Simulation summary

PbTe2 [Pa-3]
functional: r2SCAN+rVV10
vibrational entropy (50 K): 47.1 J/(mol K)
vibrational entropy (100 K): 88.5 J/(mol K)
vibrational entropy (200 K): 136.8 J/(mol K)
vibrational entropy (298 K): 166.2 J/(mol K)
vibrational entropy (600 K): 218.1 J/(mol K)
vibrational entropy (1000 K): 256.2 J/(mol K)

Na2PbI4 [Cmmm]
functional: r2SCAN+rVV10
vibrational entropy (50 K): 86.1 J/(mol K)
vibrational entropy (100 K): 179.2 J/(mol K)
vibrational entropy (200 K): 291.2 J/(mol K)
vibrational entropy (298 K): 359.1 J/(mol K)
vibrational entropy (600 K): 480.2 J/(mol K)
vibrational entropy (1000 K): 569.1 J/(mol K)

SnO (tin monoxide) [Pmn21, No. 31]
functional: r2SCAN+rVV10
vibrational entropy (50 K): 8.4 J/(mol K)
vibrational entropy (100 K): 21.0 J/(mol K)
vibrational entropy (200 K): 41.8 J/(mol K)
vibrational entropy (298 K): 57.6 J/(mol K)
vibrational entropy (600 K): 89.4 J/(mol K)
vibrational entropy (1000 K): 114.2 J/(mol K)
experimental value: SnO (tetragonal, P4/nmm): standard entropy 56.5 J/(mol K) (298.15 K)

beta-gallium selenide (GaSe) [P63/mmc, No. 194]
functional: r2SCAN+rVV10
vibrational entropy (50 K): 8.8 J/(mol K)
vibrational entropy (100 K): 25.2 J/(mol K)
vibrational entropy (200 K): 52.0 J/(mol K)
vibrational entropy (298 K): 70.0 J/(mol K)
vibrational entropy (600 K): 103.8 J/(mol K)
vibrational entropy (1000 K): 129.0 J/(mol K)
experimental value: standard entropy 70.3 J/(mol K) (298 K)